DFT results

[DFT-r2SCAN] InGa3O6 [Cm]: unit cell volume (20 atoms) = 227.8 Å³
[SevenNet-0 (machine-learned potential)] CsKAgAs [Ama2]: unit cell volume = 566.3 Å³, number of formula units Z = 4
[DFT-HSE06] Sr2Si2As3P [C2]: unit cell volume (16 atoms) = 396.4 Å³
[DFT-HSE06] KSnAs [P3m1]: conventional cell volume = 95.88 Å³, number of atoms in the cell = 3
[r2SCAN+rVV10] Ti4CoGa3 [P4/mmm]: cell volume V (Z = 1) = 117.2 Å³, volume per atom = 14.65 Å³
[DFT-PBE] β-ruthenium tetraphosphide [P-1]: unit-cell volume = 236.5 Å³, number of atoms in the cell = 15
[r2SCAN+rVV10] C30H28N2O14Zn3 [P-1]: cell volume = 763.1 Å³, number of formula units Z = 1, volume per atom = 9.910 Å³
[DFT-HSE06] ordered HgS0.75Te0.25 [Pmn21]: volume of the unit cell (16 atoms) = 449.0 Å³
[r2SCAN+rVV10] SnMoTe4 [P-6m2]: conventional cell volume (Z = 1) = 170.6 Å³
[PBE+U] EuIr4Rh4Co4 [I4/mmm]: unit cell volume = 398.6 Å³, number of atoms in the cell = 26
[r2SCAN+rVV10] HgF2·H2O [P21]: volume of the conventional unit cell (24 atoms) = 248.2 Å³, volume per atom = 10.34 Å³
[DFT-PBE] ordered Ga0.5Al0.5ScO3 [R3]: volume of the unit cell (hexagonal axes, 30 atoms) = 316.7 Å³